Computed values

## SnTi₃ (Cmcm)
GGA-PBE results
unit cell volume (16 atoms): 287.4 Å³

## potassium metasilicate (P2₁/c)
revPBE+D3 results
unit cell volume: 1218 Å³
number of atoms in the cell: 72
volume per atom: 16.92 Å³

## Ba4Cu3Zn (Pmm2)
HSE results
unit cell volume: 291.1 Å³
number of atoms in the cell: 8

## Sc2Ta2Al3GaSi4 (C2)
GGA-PBE results
unit cell volume: 398.3 Å³
number of formula units Z: 2
volume per atom: 16.59 Å³

## Be₂H₂S₃O₁₂ (P1)
GGA-PBE results
unit cell volume (Z = 1): 242.4 Å³

## ZnCdGe₂As₄ (I4̄)
r²SCAN results
unit cell volume: 382.7 Å³
number of formula units Z: 2

## Ag₅PS₄I₂ (Amm2)
GGA-PBEsol results
unit cell volume: 551.4 Å³
number of atoms in the cell: 24

## ZnPtLaSi₂ (I4mm)
r²SCAN results
unit cell volume: 187.7 Å³
number of formula units Z: 2